[GGA-PBEsol] MgTaPt2 (#123): cell volume V = 62.64 Å³, number of formula units Z = 1
[PET-OMat-S (machine-learned potential)] A-type yttrium sesquioxide: unit-cell volume = 68.74 Å³, number of atoms in the cell = 5
[HSE06+D3] C2INO (P-1): cell volume V (Z = 2) = 229.8 Å³
[GGA-PBEsol] Ti6Ga2N (#225): volume of the unit cell (Z = 4) = 521.0 Å³, volume per atom = 14.47 Å³
[r²SCAN] YPtAl (#62): unit cell volume = 235.2 Å³, number of atoms in the cell = 12
[HSE] ZnAlSiAsTe3 (#8): unit cell volume (Z = 2) = 391.2 Å³
[GGA-PBEsol] Nb2AsP (#8): volume of the conventional unit cell = 261.1 Å³, number of formula units Z = 4
[r2SCAN-L] Fe2InSi (#123): unit cell volume = 52.30 Å³, number of atoms in the cell = 4
[CHGNet 0.3.0 (machine-learned potential)] PrMnGe (#129): unit cell volume = 127.4 Å³, number of formula units Z = 2
[GGA-PBEsol] Cd2SnO4 (dicadmium stannate) (#55): volume of the conventional unit cell (14 atoms) = 178.4 Å³
[r²SCAN] W8Os2C7 (#166): unit cell volume (hexagonal axes, Z = 3) = 569.7 Å³
[DFT-LDA] B2 cobalt monoaluminide: volume of the unit cell (2 atoms) = 21.77 Å³, volume per atom = 10.88 Å³
[r2SCAN+rVV10] InI (indium monoiodide) (#63): conventional cell volume = 288.0 Å³, number of formula units Z = 4, volume per atom = 36.00 Å³
[PET-MAD-S 1.6 (machine-learned potential)] B2 ZrRu (Pm-3m): unit cell volume = 34.98 Å³, number of atoms in the cell = 2
[GGA-PBEsol] MnCuB8 (#12): volume of the unit cell = 154.1 Å³, number of formula units Z = 2
[r²SCAN] GaZrTe (P4/nmm): conventional cell volume = 131.9 Å³, number of formula units Z = 2, volume per atom = 21.99 Å³